Simulation summary

Na3TiP3O9N (P1)
functional: r2SCAN+U
magnetization M: 0.06 Bohr magnetons per atom

intermetallic CaLa4Al5 (P4/mmm)
functional: r²SCAN
Im ε_inter at ħω = 0.5 eV: 22
Im ε_inter at ħω = 0.75 eV: 24
Im ε_inter at ħω = 1 eV: 34
Im ε_inter at ħω = 1.25 eV: 40
Im ε_inter at ħω = 1.5 eV: 35
Im ε_inter at ħω = 2 eV: 25

pyrochlore Nd2Zr2O7
functional: r²SCAN
elastic stiffness constant C11: 299 GPa
elastic stiffness constant C12: 114 GPa
elastic stiffness constant C44: 95.6 GPa

InBSb2 (P-4m2)
functional: PET-MAD-S 1.6 (machine-learned potential)
lowest ω_opt(Γ) (< 0 if imaginary): 72.51 cm-1